crystal	space group	system	theory	remark	result
ordered MgSe0.25Te0.75	R3m, #160	-	M06-2X	-	calculated Eg (direct) 4.796 eV
La2Ga3Ge	Pmm2	-	r2SCAN meta-GGA	-	partial DOS of La 5d states at EF per eV and La atom 0.73; partial DOS of La 4f states at EF per eV and La atom 0.067; partial DOS of Ga 4s states at EF per eV and Ga atom 0.011; partial DOS of Ga 4p states at EF per eV and Ga atom 0.15; partial DOS of Ge 4s states at EF per eV and Ge atom 0.008; partial DOS of Ge 4p states at EF per eV and Ge atom 0.10
Br5 K1 Pb2	I4/mcm, #140	n-type conduction	r²SCAN + spin-orbit coupling	-	thermopower at 300 K for a doping level of 1e+18 cm⁻³ -522 μV/K; thermopower at 300 K for a doping level of 1e+19 cm⁻³ -325 μV/K; thermopower at 300 K for a doping level of 1e+20 cm⁻³ -139 μV/K; thermopower at 300 K for a doping level of 1e+21 cm⁻³ -43 μV/K
Al2 Ca5 Ge2 N8	Pbcn, #60	-	r2SCAN meta-GGA	-	average volume per atom 13.4 Å³ per atom
Be1 Pt4 Si3 Th2	P-4m2, #115	-	r2SCAN meta-GGA	-	absorptive part ε2 of the interband dielectric function averaged from 800 to 2500 nm 28
PbMnInBr5	C2/c	-	r²SCAN+U+rVV10	-	electron effective mass me* along the b direction 0.69 m_0; electron mass 5° off the [101] direction 0.79 m_0; [10−1]-direction electron mass 1.9 m_0
Ca1 Y1 Zn1	Cm, #8	-	optB88-vdW	-	average DOS within approximately ±0.4 eV of the Fermi level 0.950 states/eV per atom
Cu1 Ge3 La1	Cmmm, #65	-	r2SCAN meta-GGA	-	minimum copper–germanium bond distance d_min 2.39 Å; minimum Ge–Ge interatomic distance 2.44 Å; minimum lanthanum–germanium bond distance d_min 3.21 Å
Mn1 Rh1 Se4	C2/m, #12	-	SOGGA	doubtful: it includes the strain energy of another functional's geometry	E_f -0.40 eV per atom
stannite silver zinc tin sulfide (001) with a fcc platinum(100) overlayer	-	-	r²SCAN+rVV10	-	d_min (film–substrate) 2.32 Å; interface dipole potential step ΔV 1.47 eV
langasite-type La3Ga5SnO14	-	-	r²SCAN+rVV10	-	ρ 6.06 g/cc; formation energy ΔEcp relative to the most competing phases 13 meV/atom; cohesive energy 5.80 eV per atom
Hf4PdZn3	P4/mmm	-	r2SCAN meta-GGA	-	average net Bader charge per Hf atom 1.20 e; average net Bader charge per Pd atom -1.58 e; average net Bader charge per Zn atom -1.07 e
C14 Laves phase NbCo2	-	substitutional hafnium on the niobium site, substituted fraction x = 1/12	DFT (PBEsol)	-	energy of substitution -0.54 eV
Zr2TiMoN4	P2/m	-	r2SCAN meta-GGA	-	E_f -1.55 eV per atom
C6 Nb1 Ta5	P-3m1, #164	neutral tantalum monovacancy (site 2 of 3), 48-atom supercell	DFT (PBEsol)	-	average DOS within approximately ±0.4 eV of the Fermi level 0.303 states/eV per atom
orthorhombic indium monosulfide (101) on a monoclinic vanadium pentoxide (001) substrate	-	-	r²SCAN+rVV10 with HSE06 band edges	-	ΔEv (film relative to the substrate) 2.34 eV; ΔEc (film relative to the substrate) 1.39 eV
MgZn2-type NdRe2	-	-	r2SCAN meta-GGA	-	plasma frequency 3.55 eV; root mean square (RMS) electron velocity on the Fermi surface 3.50 ×10⁵ m/s; ρ0 × λ 16.1 ×10⁻¹⁶ Ω m²; minimum plasma energy ħω_p 3.48 eV; largest principal plasma frequency 3.58 eV; resistivity × MFP along the best axis 15.9 ×10⁻¹⁶ Ω m²
Al1 Co2 Lu2	Immm, #71	-	r2SCAN meta-GGA	-	net magnetic moment μ 0.00 μ_B/atom
ordered Zr0.5Ti0.5CuGe2	P4mm, #99	-	r2SCAN meta-GGA	-	partial DOS of Zr 4d states at EF per eV and Zr atom 0.81; partial DOS of Ti 3d states at EF per eV and Ti atom 1.16; partial DOS of Cu 3d states at EF per eV and Cu atom 0.14; partial DOS of Ge 4s states at EF per eV and Ge atom 0.019; partial DOS of Ge 4p states at EF per eV and Ge atom 0.25
As1 Ba2 In2 Sn2	C2/m, #12	-	r2SCAN meta-GGA	-	partial DOS of As 4p states at EF per eV and As atom 0.053
Ba1 Fe2 Lu1 O5	P4/mmm, #123	-	DFT (PBEsol)	-	average DOS within approximately ±0.2 eV of the Fermi level 0.409 states/eV per atom; spin polarization ratio near the Fermi energy -34.24 %; largest local magnetic moment (spin contribution) 2.975 Bohr magnetons
Ca1 O20 Ti11	P-1, #2	-	r²SCAN+U	-	bulk modulus 145 GPa
Hf1 Te4	P4/mcc, #124	-	r2SCAN meta-GGA	-	energy below which phonons contribute half of the electrical resistivity at 77 K 7.7 meV
In4 Pb1 Sn3	C222, #21	-	HISS	-	average volume per atom 27.3 Å³ per atom
Ca2LaZn3	Cmmm	-	r2SCAN meta-GGA	-	partial DOS of Ca 3d states at EF per eV and Ca atom 0.50; partial DOS of La 5d states at EF per eV and La atom 1.17; partial DOS of La 4f states at EF per eV and La atom 0.16; partial DOS of Zn 3d states at EF per eV and Zn atom 0.007
Na8Sb2Po	Immm	-	r²SCAN + spin-orbit coupling	-	r2SCAN gap with SOC 0.69 eV
MgMn3Se4	Pmn21	-	r²SCAN+rVV10	-	average Bader volume per Mg atom 6.8 Å3; average Bader volume per Mn atom 15.2 Å3; average Bader volume per Se atom 37.0 Å3
Ba1 Ir1 O6 Sb1	P312, #149	(10-11) surface plane, terminated by 2 O, with Ir beneath, from the bulk band edges	r2SCAN meta-GGA	-	surface EA 5.17 eV
Ba2Au6SnSb	C2/m	-	r2SCAN meta-GGA	-	electronic density of states N(EF) with SO coupling 0.38 per eV per atom
cubic indium phosphide (111)B with an orthorhombic SrCaGe(001) overlayer	-	-	r²SCAN+rVV10	-	work of separation per unit area 1.62 J/m2; d_min (film–substrate) 2.38 Å; interface dipole potential step ΔV -2.78 eV
ordered SrZr0.25Ti0.75O3	P4/mmm, #123	-	r2SCAN meta-GGA	-	calculated Eg 2.23 eV
Ac1 Cu2 Ni3	P6/mmm, #191	-	r2SCAN meta-GGA	-	C_abs/V of a small sphere in water (400–700 nm) 15 μm²/μm³; C_abs/V of a small sphere in water (700–1350 nm) 4.1 μm²/μm³